β-Si₃N₄; MACE-MPA-0+D3(BJ) (machine-learned potential); cell volume V (14 atoms): 145.7 Å³
Ba₂BiMnTe₅ (#36); r²SCAN+rVV10; unit-cell volume: 1281 Å³; number of formula units Z: 4
Pt₄NiCo₅ (#65); DFT-PBEsol; cell volume V: 249.3 Å³; number of formula units Z: 2
Ta₂ReCoP₂ (#26); DFT (r2SCAN); volume of the unit cell: 162.1 Å³; number of formula units Z: 2
AgAuN₄Te₂ (#2); r²SCAN+D3(BJ); unit cell volume: 209.7 Å³; number of atoms in the cell: 8
Ti₂Pt₂GaSb (#122); DFT (r2SCAN); unit-cell volume: 450.2 Å³; number of formula units Z: 4
berlinite-type BPO₄; DFT (r2SCAN); cell volume V: 172.4 Å³; number of atoms in the cell: 18
hcp Cu (#194); optB88-vdW; volume of the unit cell: 23.65 Å³; number of atoms in the cell: 2
MnFe5B3 (Cmcm); DFT (r2SCAN); unit cell volume: 338.4 Å³; number of formula units Z: 4; volume per atom: 9.400 Å³
tetragonal LaOF (#129); DFT (r2SCAN); unit-cell volume: 96.82 Å³; number of formula units Z: 2
Ta₂Hf₅ (#12); mBEEF; cell volume V: 281.4 Å³; number of formula units Z: 2
CsLiOsO4 (I-4); hybrid DFT (HSE06); cell volume: 304.7 Å³; number of formula units Z: 2
WGe₂ (#62); DFT (r2SCAN); conventional cell volume (12 atoms): 188.9 Å³
Ga₅P₄Bi (#160); SevenNet-0 (machine-learned potential); unit-cell volume (hexagonal axes, 30 atoms): 681.9 Å³
Ni6WO12 (R-3); PBE+U; volume of the conventional unit cell (hexagonal axes, Z = 3): 585.4 Å³; volume per atom: 10.27 Å³
PbSnO2Te (I4mm); SevenNet-l3i5 (machine-learned potential); volume of the conventional unit cell (10 atoms): 199.6 Å³